Calculated properties

| formula | space group | case | method | position of the highest filled 4f level by r2SCAN+U [eV] | position of the lowest empty 4f level by r2SCAN+U [eV] |
|---|---|---|---|---|---|
| RbPrO2 | Cmcm | U: 5, valence: 3 | r2SCAN+U, with Pr³⁺ and U = 5 eV | -1.5 | 4.4 |